crystal  space group  method  result
V8O  P42/mnm, no. 136  r2SCAN+rVV10  unit cell volume 221.4 Å³; number of formula units Z 2
Sc4GaC2Sb  P-6m2, no. 187  PET-OMat-S (machine-learned potential)  conventional cell volume (8 atoms) 142.3 Å³
Li5Ag4AuSc6In4O20  C2/m, no. 12  DFT (r2SCAN)  cell volume 980.8 Å³; number of atoms in the cell 80
Ag2HgSiSe4  Pmn21  DFT (PBEsol)  cell volume (Z = 2) 401.4 Å³
Al3InS2Se4  P1, no. 1  DFT (LDA)  volume of the unit cell 237.9 Å³; number of formula units Z 1
GeBi2Sb2Te7  P3m1  rVV10  volume of the conventional unit cell (Z = 1) 407.3 Å³
BiP  F-43m, no. 216  MACE-MPA-0 (machine-learned potential)  volume of the unit cell 272.2 Å³; number of atoms in the cell 8
Y2LuAuZn2  P-3m1, no. 164  DFT (PBEsol)  volume of the unit cell (6 atoms) 129.1 Å³; volume per atom 21.51 Å³
PtSi4  Ccce, no. 68  DFT (r2SCAN)  unit cell volume 305.8 Å³; number of atoms in the cell 20; volume per atom 15.29 Å³
gamma2-Cr5Al8  -  DFT (r2SCAN)  cell volume (hexagonal axes, Z = 6) 1163 Å³
Hf4Bi2P3  P63/mmc, no. 194  r2SCAN+D4  unit cell volume (Z = 2) 397.1 Å³
Ta6Si2O11  P-3m1  DFT (r2SCAN)  unit cell volume (Z = 1) 216.2 Å³; volume per atom 11.38 Å³